Calculated properties

Calculations on TiPtSb (space group F-43m) with DFT-r2SCAN yield a conventional cell volume of 242.8 Å³, a number of formula units Z of 4 and a volume per atom of 20.23 Å³.
With DFT-PBEsol, we obtain for orthorhombic CoMn$_{3}$B$_{2}$ (space group No. 42) a cell volume of 204.4 Å³, a number of atoms in the cell of 24 and a volume per atom of 8.518 Å³.
Calculations on TiPtSi (space group F-43m) with TM yield a cell volume (12 atoms) of 199.6 Å³ and a volume per atom of 16.64 Å³.
Calculations on AgBiCl4 (space group C2/c) with DFT-r2SCAN yield a cell volume V (24 atoms) of 756.5 Å³.
Calculations on rhombohedral InNbO$_{3}$ (space group No. 160) with DFT-PBEsol yield a conventional cell volume (hexagonal axes) of 200.5 Å³ and a number of atoms in the cell of 15.
With DFT-r2SCAN, we obtain for tetragonal Ba$_{2}$PdZn$_{3}$Ge$_{4}$ (space group No. 115) a volume of the unit cell of 215.4 Å³ and a number of atoms in the cell of 10.
Calculations on rhombohedral SrHfO$_{3}$ (strontium hafnium oxide) (space group No. 167) with DFT-HSE06 yield a unit cell volume (hexagonal axes) of 411.0 Å³ and a number of formula units Z of 6.
Calculations on rhombohedral CsBrCl$_{2}$ (cesium bromodichloride) (space group No. 166) with r2SCAN+rVV10 yield a volume of the unit cell (hexagonal axes, 12 atoms) of 381.8 Å³.
With DFT-r2SCAN, we obtain for K2ZrO3 (space group Cmcm) a conventional cell volume (24 atoms) of 430.6 Å³.
Calculations on rock-salt magnesium selenide with DFT-r2SCAN yield a cell volume (8 atoms) of 163.4 Å³.
Calculations on TlAt (space group Fm-3m) with PET-MAD-S 1.6 (machine-learned potential) yield a conventional cell volume of 374.9 Å³ and a number of formula units Z of 4.
With DFT (LDA), we obtain for monoclinic RbTaSI$_{2}$Cl$_{2}$ (space group No. 5) a conventional cell volume (14 atoms) of 427.3 Å³.
With DFT-PBEsol, we obtain for tetragonal ordered Cd$_{0.5}$Mg$_{0.25}$Zn$_{0.25}$Te (space group No. 111) a unit cell volume of 257.0 Å³ and a number of atoms in the cell of 8.
Calculations on ScAlN2 (space group Pmn21) with DFT-PBE yield a cell volume (8 atoms) of 97.81 Å³ and a volume per atom of 12.23 Å³.
Calculations on cubic antiperovskite Ba$_{3}$AsN with r2SCAN+rVV10 yield a conventional cell volume of 156.1 Å³ and a number of atoms in the cell of 5.
Calculations on rhombohedral ordered PbGe$_{0.6}$Si$_{0.4}$ (space group No. 160) with DFT-HSE06 yield a volume of the unit cell (hexagonal axes, 30 atoms) of 855.3 Å³.